Formula, Space group, Theory, Result
K2MoO2S2, C2/c, r2SCAN+rVV10, density of states effective mass for electrons 3.7 m_e; NC (300 K) 1.8e+20 cm⁻³; E_CB2 − E_CB1 0.38 eV; valence-band hole effective mass 1.8 m_e; density of states effective mass of holes 4.6 m_e; valence-band effective DOS at 300 K 2.5e+20 cm⁻³
Ba2O6RhRu, C2/m, DFT-r2SCAN, density of states effective mass for electrons 6.5 m_e; NC (300 K) 4.2e+20 cm⁻³; spacing of the two lowest conduction bands in the spin channel of the CBM 0.04 eV; energy separation to the opposite-spin conduction band minimum 0.37 eV; valence-band hole effective mass 1.6 m_e; density of states effective mass of holes 1.4 m_e
Al2Cl8Cr, Pca2_1, r2SCAN+U+rVV10, density of states effective mass for electrons 12 m_e; NC (300 K) 1.1e+21 cm⁻³; spacing of the two lowest conduction bands in the spin channel of the CBM 0.00 eV; energy separation to the opposite-spin conduction band minimum 1.87 eV; valence-band hole effective mass 24 m_e; density of states effective mass of holes 6.1 m_e
AgO14P4V2, P-1, r2SCAN+U, density of states effective mass for electrons 7.9 m_e; NC (300 K) 5.6e+20 cm⁻³; spacing of the two lowest conduction bands in the spin channel of the CBM 0.05 eV; energy separation to the opposite-spin conduction band minimum 0.92 eV; valence-band hole effective mass 4.4 m_e; density of states effective mass of holes 4.6 m_e
Tl2SnTeO6, P-31c, r2SCAN+rVV10, density of states effective mass for electrons 3.6 m_e; NC (300 K) 1.7e+20 cm⁻³; E_CB2 − E_CB1 0.22 eV; valence-band hole effective mass 0.76 m_e; density of states effective mass of holes 0.75 m_e; valence-band effective DOS at 300 K 1.6e+19 cm⁻³
B2NiO6Pt, R-3, r2SCAN+U, density of states effective mass for electrons 6.4 m_e; NC (300 K) 4.1e+20 cm⁻³; spacing of the two lowest conduction bands in the spin channel of the CBM 0.19 eV; energy separation to the opposite-spin conduction band minimum 0.13 eV; valence-band hole effective mass 2.4 m_e; density of states effective mass of holes 7.5 m_e
B2Li2Na2O5, Cmcm, DFT-r2SCAN, density of states effective mass for electrons 0.59 m_e; NC (300 K) 1.1e+19 cm⁻³; E_CB2 − E_CB1 0.42 eV; valence-band hole effective mass 4.9 m_e; density of states effective mass of holes 7.5 m_e; valence-band effective DOS at 300 K 5.2e+20 cm⁻³
(NH4)2C4N12, C2/m, r2SCAN+rVV10, density of states effective mass for electrons 20 m_e; NC (300 K) 2.3e+21 cm⁻³; E_CB2 − E_CB1 0.56 eV; valence-band hole effective mass 28 m_e; density of states effective mass of holes 15 m_e; valence-band effective DOS at 300 K 1.5e+21 cm⁻³
Cd2SnO4, Pbam, DFT-r2SCAN, density of states effective mass for electrons 0.18 m_e; NC (300 K) 2e+18 cm⁻³; E_CB2 − E_CB1 2.94 eV; valence-band hole effective mass 2.9 m_e; density of states effective mass of holes 7.4 m_e; valence-band effective DOS at 300 K 5.1e+20 cm⁻³
La2MgO12Sr2Ti3, P2_1/c, DFT-r2SCAN, density of states effective mass for electrons 1.2 m_e; NC (300 K) 3.4e+19 cm⁻³; E_CB2 − E_CB1 0.22 eV; valence-band hole effective mass 2.8 m_e; density of states effective mass of holes 5.0 m_e; valence-band effective DOS at 300 K 2.8e+20 cm⁻³
BaZnMnTe3, Cmcm, r2SCAN+rVV10, density of states effective mass for electrons 0.59 m_e; NC (300 K) 1.1e+19 cm⁻³; spacing of the two lowest conduction bands in the spin channel of the CBM 0.21 eV; valence-band hole effective mass 0.86 m_e; density of states effective mass of holes 1.7 m_e; valence-band effective DOS at 300 K 5.6e+19 cm⁻³
Ag3PO4 (trisilver phosphate), C2/c, DFT-r2SCAN, density of states effective mass for electrons 0.62 m_e; NC (300 K) 1.2e+19 cm⁻³; E_CB2 − E_CB1 1.87 eV; valence-band hole effective mass 1.7 m_e; density of states effective mass of holes 2.7 m_e; valence-band effective DOS at 300 K 1.1e+20 cm⁻³
SrNbO2N (strontium niobium oxynitride), P4mm, DFT-r2SCAN, density of states effective mass for electrons 1.2 m_e; NC (300 K) 3.2e+19 cm⁻³; E_CB2 − E_CB1 2.47 eV; valence-band hole effective mass 0.67 m_e; density of states effective mass of holes 6.0 m_e; valence-band effective DOS at 300 K 3.7e+20 cm⁻³
AgSb(SO4)2, R-3, DFT-r2SCAN, density of states effective mass for electrons 0.67 m_e; NC (300 K) 1.4e+19 cm⁻³; E_CB2 − E_CB1 0.78 eV; valence-band hole effective mass 4.2 m_e; density of states effective mass of holes 13 m_e; valence-band effective DOS at 300 K 1.2e+21 cm⁻³
Br5CsPu, P-1, r2SCAN+rVV10, density of states effective mass for electrons 12 m_e; NC (300 K) 9.8e+20 cm⁻³; spacing of the two lowest conduction bands in the spin channel of the CBM 0.00 eV; energy separation to the opposite-spin conduction band minimum 1.14 eV; valence-band hole effective mass 2.2 m_e; density of states effective mass of holes 2.4 m_e
F5GeMnNa, C2/c, r2SCAN+U, density of states effective mass for electrons 10 m_e; NC (300 K) 8.2e+20 cm⁻³; spacing of the two lowest conduction bands in the spin channel of the CBM 0.62 eV; valence-band hole effective mass 10 m_e; density of states effective mass of holes 15 m_e; valence-band effective DOS at 300 K 1.4e+21 cm⁻³
pyrochlore O7Pt2Tl2, -, DFT-r2SCAN, density of states effective mass for electrons 0.48 m_e; NC (300 K) 8.4e+18 cm⁻³; E_CB2 − E_CB1 1.26 eV; valence-band hole effective mass 1.8 m_e; density of states effective mass of holes 3.6 m_e; valence-band effective DOS at 300 K 1.7e+20 cm⁻³
KO12PS2Sb2, P-1, DFT-r2SCAN, density of states effective mass for electrons 3.4 m_e; NC (300 K) 1.6e+20 cm⁻³; E_CB2 − E_CB1 0.02 eV; valence-band hole effective mass 5.0 m_e; density of states effective mass of holes 7.4 m_e; valence-band effective DOS at 300 K 5.1e+20 cm⁻³
BaCeK2S4, Imma, r2SCAN+rVV10, density of states effective mass for electrons 26 m_e; NC (300 K) 3.3e+21 cm⁻³; E_CB2 − E_CB1 0.00 eV; valence-band hole effective mass 1.3 m_e; density of states effective mass of holes 1.1 m_e; valence-band effective DOS at 300 K 3.1e+19 cm⁻³
NaBaEuSi3O9, P212121, DFT-r2SCAN, density of states effective mass for electrons 20 m_e; NC (300 K) 2.3e+21 cm⁻³; spacing of the two lowest conduction bands in the spin channel of the CBM 0.00 eV; energy separation to the opposite-spin conduction band minimum 3.78 eV; valence-band hole effective mass 36 m_e; density of states effective mass of holes 11 m_e
Cs4O4Os, I4/m, DFT-r2SCAN, density of states effective mass for electrons 13 m_e; NC (300 K) 1.2e+21 cm⁻³; spacing of the two lowest conduction bands in the spin channel of the CBM 0.54 eV; valence-band hole effective mass 34 m_e; density of states effective mass of holes 18 m_e; valence-band effective DOS at 300 K 1.9e+21 cm⁻³
Li2BeI4, I-42m, r2SCAN+rVV10, density of states effective mass for electrons 0.56 m_e; NC (300 K) 1e+19 cm⁻³; E_CB2 − E_CB1 0.31 eV; valence-band hole effective mass 1.3 m_e; density of states effective mass of holes 1.3 m_e; valence-band effective DOS at 300 K 3.8e+19 cm⁻³
GaHfMoO6, P4_2nm, r2SCAN+U, density of states effective mass for electrons 11 m_e; NC (300 K) 9e+20 cm⁻³; spacing of the two lowest conduction bands in the spin channel of the CBM 0.07 eV; valence-band hole effective mass 6.0 m_e; density of states effective mass of holes 9.9 m_e; valence-band effective DOS at 300 K 7.9e+20 cm⁻³
CaCl8In3Na3, R-3m, r2SCAN+rVV10, density of states effective mass for electrons 0.60 m_e; NC (300 K) 1.2e+19 cm⁻³; E_CB2 − E_CB1 0.80 eV; valence-band hole effective mass 1.4 m_e; density of states effective mass of holes 3.3 m_e; valence-band effective DOS at 300 K 1.5e+20 cm⁻³